r2SCAN+rVV10 predicts that beryllium molybdate in No. 2 has a cell volume of 155.6 Å³ and a number of atoms in the cell of 12.

SCAN+rVV10 predicts that As<sub>2</sub>CsK<sub>5</sub> in No. 156 has a cell volume (8 atoms) of 306.3 Å³.

r2SCAN+rVV10 gives KTmBr4 in C2/c a unit cell volume of 996.2 Å³ and a number of formula units Z of 4.

rVV10 predicts that Al<sub>8</sub>Cu<sub>4</sub>Zr in No. 139 has a unit cell volume (Z = 2) of 386.9 Å³.

PBE+U predicts that Lu<sub>3</sub>O<sub>16</sub>V<sub>4</sub>Y in No. 21 has a cell volume of 635.0 Å³ and a number of formula units Z of 2.

DFT-r2SCAN gives Hg3Tl4Pb in Im-3m a conventional cell volume (Z = 2) of 461.3 Å³ and a volume per atom of 28.83 Å³.

N12 gives CdO in Pm-3n a unit cell volume (Z = 6) of 240.3 Å³ and a volume per atom of 20.02 Å³.

DFT-r2SCAN predicts that strontium orthogermanate in No. 14 has a unit cell volume of 418.0 Å³ and a number of atoms in the cell of 28.

DFT-r2SCAN gives CRuW<sub>2</sub> in No. 187 a unit-cell volume of 610.1 Å³, a number of formula units Z of 12 and a volume per atom of 12.71 Å³.

SevenNet-0 (machine-learned potential) predicts that Ba<sub>2</sub>CaFe<sub>2</sub>O<sub>9</sub>Ru in No. 164 has a unit cell volume of 195.0 Å³ and a number of atoms in the cell of 15.

DFT (LDA) gives S<sub>2</sub>Sn<sub>5</sub>Te<sub>3</sub> in No. 8 a cell volume V of 550.2 Å³ and a number of formula units Z of 2.

DFT-r2SCAN predicts that gallium antimonide in No. 136 has a conventional cell volume of 244.0 Å³, a number of atoms in the cell of 8 and a volume per atom of 30.50 Å³.

r2SCAN+rVV10 predicts that Pd5As3 in I-43m has a conventional cell volume of 547.5 Å³ and a number of formula units Z of 4.

DFT-HSE06 predicts that IrLa<sub>6</sub>O<sub>12</sub> in No. 148 has a unit cell volume (hexagonal axes) of 906.2 Å³ and a number of atoms in the cell of 57.

SevenNet-0 (machine-learned potential) gives η-AuSn<sub>4</sub> in No. 68 a unit-cell volume (20 atoms) of 529.7 Å³ and a volume per atom of 26.49 Å³.

GAM predicts that AgGa6Sn in P4/mmm has a conventional cell volume of 154.3 Å³, a number of formula units Z of 1 and a volume per atom of 19.29 Å³.